crystal; symmetry; case; functional; remark; result
Ca7Ge3H3Li; Pnma, orthorhombic; B replacing Ge, 4c position, (x, y, z) = (0.39, 0.25, 0.42); r2SCAN with HSE06 band edges; -; "trap level Et − Ev (0/-1) 0.72 eV; trap depth Ec − Et (0/-1) 0.52 eV"
T2-Al2C2Mg; -; vacancy on the C sublattice; r2SCAN with HSE06 band edges; -; "trap level Et − Ev (+2/+1) 1.70 eV; trap depth Ec − Et (+2/+1) 0.80 eV; trap level Et − Ev (+1/0) 1.88 eV; trap depth Ec − Et (+1/0) 0.62 eV; trap level Et − Ev (0/-1) 2.23 eV; trap depth Ec − Et (0/-1) 0.27 eV"
Cd2AsCl2; P21/c; O on Cl's site, site 4e at 0.42 0.2 0.92; r2SCAN+rVV10 with HSE06 band edges; -; "trap level Et − Ev (0/-1) 0.03 eV; trap depth Ec − Et (0/-1) 1.88 eV"
ordered Ga1.5Al0.5O3; R-3, rhombohedral; N replacing O, Wyckoff position 18f (0.0, 0.3, 0.38); HSE06; further charges may be stable; "trap level Et − Ev (+3/+1) 1.32 eV; trap depth Ec − Et (+3/+1) 3.97 eV; trap level Et − Ev (+1/0) 1.63 eV; trap depth Ec − Et (+1/0) 3.65 eV; trap level Et − Ev (0/-1) 2.26 eV; trap depth Ec − Et (0/-1) 3.03 eV"
BiCu3S3; P2_12_12_1, orthorhombic; S on the Bi site; HSE06; further charges may be stable; "trap level Et − Ev (+1/-1) 0.20 eV; trap depth Ec − Et (+1/-1) 1.51 eV; trap level Et − Ev (-1/-3) 1.25 eV; trap depth Ec − Et (-1/-3) 0.46 eV"
BBa3O3P; P6_3/mmc, hexagonal; Si replacing B; r2SCAN with HSE06 band edges; -; "trap level Et − Ev (0/-1) 1.10 eV; trap depth Ec − Et (0/-1) 1.17 eV"
gahnite (zinc aluminate); -; vacancy on the Al sublattice; HSE06; -; "trap level Et − Ev (-2/-3) 2.20 eV; trap depth Ec − Et (-2/-3) 3.79 eV"
AlInMgTe4; I-4, tetragonal; vacancy on the Te sublattice; r2SCAN+rVV10 with HSE06 band edges; -; "trap level Et − Ev (+2/0) 0.58 eV; trap depth Ec − Et (+2/0) 1.61 eV"
alpha-aluminium oxide; -; defect pair of Hf replacing Al and Mg replacing Al; HSE06; -; "trap level Et − Ev (+1/0) 0.37 eV; trap depth Ec − Et (+1/0) 7.74 eV; trap level Et − Ev (0/-1) 7.22 eV; trap depth Ec − Et (0/-1) 0.89 eV; trap level Et − Ev (-1/-2) 7.71 eV; trap depth Ec − Et (-1/-2) 0.40 eV"
FNa5O16Pr4Si4; I-4, tetragonal; N replacing O, 8g site at (0.05, 0.18, 0.22); r2SCAN with HSE06 band edges; 4f levels left out; "trap level Et − Ev (+1/0) 1.47 eV; trap depth Ec − Et (+1/0) 4.77 eV; trap level Et − Ev (0/-1) 2.59 eV; trap depth Ec − Et (0/-1) 3.65 eV"
Li5O6Re; C2/m, monoclinic; vacancy on the Li sublattice, 4h position, fractional coordinates 0, 0.17, 0.5; HSE06; further charges may be stable; "trap level Et − Ev (+1/-1) 1.15 eV; trap depth Ec − Et (+1/-1) 2.45 eV"
alphaII-vanadium oxyphosphate; -; vacancy on the O sublattice, 2c position, (x, y, z) = (0.25, 0.25, 0.75); r2SCAN+rVV10 with HSE06 band edges; further charges may be stable; "trap level Et − Ev (+2/+1) 1.38 eV; trap depth Ec − Et (+2/+1) 1.72 eV"
B15BaK7O30Y2; R32, rhombohedral; F replacing O, Wyckoff position 18f (0.04, 0.15, 0.63); DD-RSH-CAM; -; "trap level Et − Ev (+1/0) 7.39 eV; trap depth Ec − Et (+1/0) 1.68 eV; trap level Et − Ev (0/-1) 7.77 eV; trap depth Ec − Et (0/-1) 1.30 eV"
N3ScW; P2_1/m, monoclinic; vacancy on the Sc sublattice; r2SCAN with HSE06 band edges; -; "trap level Et − Ev (+3/+2) 1.28 eV; trap depth Ec − Et (+3/+2) 1.30 eV"
sodium orthoplumbate (Na4PbO4); P-1, triclinic; N replacing O, 2i site at (0.34, 0.35, 0.97); r2SCAN with HSE06 band edges; -; "trap level Et − Ev (+2/+1) 1.03 eV; trap depth Ec − Et (+2/+1) 1.78 eV; trap level Et − Ev (+1/0) 1.67 eV; trap depth Ec − Et (+1/0) 1.15 eV"
RbLiMoO4; Cc; Li vacancy; r2SCAN with HSE06 band edges; -; "trap level Et − Ev (0/-1) 1.71 eV; trap depth Ec − Et (0/-1) 4.43 eV"
strontium monoaluminate (SrAl2O4); P6_3, hexagonal; interstitial O; HSE06; further charges may be stable; "trap level Et − Ev (0/-1) 2.68 eV; trap depth Ec − Et (0/-1) 3.15 eV; trap level Et − Ev (-1/-2) 2.89 eV; trap depth Ec − Et (-1/-2) 2.94 eV"
Ba2N8Si5; Pmn2_1, orthorhombic; C replacing N, site at 0 0.58 0.1, multiplicity 2, Wyckoff letter a; HSE06; further charges may be stable; "trap level Et − Ev (0/-1) 1.28 eV; trap depth Ec − Et (0/-1) 2.85 eV"
hexagonal lanthanum(III) oxide; P-3m1, trigonal; C replacing La; HSE06; "a lower state of C_La(+2) may be missing; C_La can rearrange into a lower defect"; "trap level Et − Ev (+2/+1) 0.66 eV; trap depth Ec − Et (+2/+1) 4.64 eV"
LiHo3Ge2O8F2; C2/c; S on F's site; r2SCAN with HSE06 band edges; "further charges may be stable; 4f levels left out"; "trap level Et − Ev (+3/+1) 2.41 eV; trap depth Ec − Et (+3/+1) 3.77 eV; trap level Et − Ev (+1/0) 2.48 eV; trap depth Ec − Et (+1/0) 3.70 eV; trap level Et − Ev (0/-1) 2.65 eV; trap depth Ec − Et (0/-1) 3.53 eV"
hafnium orthosilicate (HfSiO4); I4_1/amd, tetragonal; defect pair of a vacancy on the O sublattice and a vacancy on the Si sublattice; HSE06; "v_O–v_Si(+2) can rearrange into a lower defect; the host may rearrange around v_O–v_Si(+2); the host may rearrange around v_O–v_Si(+1); v_O–v_Si can rearrange into a lower defect"; "trap level Et − Ev (+2/+1) 1.42 eV; trap depth Ec − Et (+2/+1) 5.82 eV"
Nb2O9Sr4; P6_3/m, hexagonal; vacancy on the Sr sublattice, 4f (1/3, 2/3, z) with z = 0.14; HSE06; -; "trap level Et − Ev (0/-2) 1.51 eV; trap depth Ec − Et (0/-2) 3.91 eV"
2H-copper indium oxide; -; interstitial In; r2SCAN with HSE06 band edges; further charges may be stable; "trap level Et − Ev (+2/+1) 0.46 eV; trap depth Ec − Et (+2/+1) 1.22 eV"
Al2B2BaO7; R32, rhombohedral; F replacing O, 3b site (0, 0, 0.5); r2SCAN with HSE06 band edges; -; "trap level Et − Ev (+1/-1) 5.45 eV; trap depth Ec − Et (+1/-1) 0.94 eV"
Cu2GaAlTe4; I-4; Mg on Al's site; HSE06; -; "trap level Et − Ev (0/-1) 0.04 eV; trap depth Ec − Et (0/-1) 1.55 eV"
BaThBr6; Pmma; Ba on Th's site; DD-RSH-CAM; further charges may be stable; "trap level Et − Ev (-1/-2) 1.10 eV; trap depth Ec − Et (-1/-2) 3.97 eV"
ordered ZnSe0.25S0.75; P-43m, cubic; Li replacing Zn; DD-RSH-CAM; further charges may be stable; "trap level Et − Ev (+1/-1) 0.55 eV; trap depth Ec − Et (+1/-1) 3.16 eV"
BaTeS3; Pnma; P on S's site, site 8d at 0.12 0.51 0.84; r2SCAN+rVV10 with HSE06 band edges; -; "trap level Et − Ev (+3/+2) 0.82 eV; trap depth Ec − Et (+3/+2) 1.86 eV; trap level Et − Ev (+2/+1) 1.01 eV; trap depth Ec − Et (+2/+1) 1.67 eV; trap level Et − Ev (0/-1) 1.42 eV; trap depth Ec − Et (0/-1) 1.26 eV"
ordered In0.5Ga0.5N; I-42d, tetragonal; vacancy on the N sublattice; HSE06; further charges may be stable; "trap level Et − Ev (+3/+2) 0.28 eV; trap depth Ec − Et (+3/+2) 1.22 eV; trap level Et − Ev (+2/+1) 0.29 eV; trap depth Ec − Et (+2/+1) 1.20 eV; trap level Et − Ev (+1/0) 1.49 eV; trap depth Ec − Et (+1/0) 0.01 eV"
sinoite (disilicon dinitride oxide); -; defect pair of a vacancy on the O sublattice and a vacancy on the Si sublattice; r2SCAN; -; "trap level Et − Ev (0/-1) 1.72 eV; trap level Et − Ev (-1/-2) 2.54 eV"
arsenopyrite iron sulfarsenide; -; N replacing S; r2SCAN with HSE06 band edges; further charges may be stable; "trap level Et − Ev (+2/+1) 0.51 eV; trap depth Ec − Et (+2/+1) 0.78 eV; trap level Et − Ev (+1/0) 0.55 eV; trap depth Ec − Et (+1/0) 0.73 eV; trap level Et − Ev (0/-1) 0.75 eV; trap depth Ec − Et (0/-1) 0.53 eV"
zirconium nitride bromide (ZrNBr); R-3m, rhombohedral; vanadium replacing Zr; DD-RSH-CAM; -; "trap level Et − Ev (0/-1) 1.31 eV; trap depth Ec − Et (0/-1) 1.59 eV"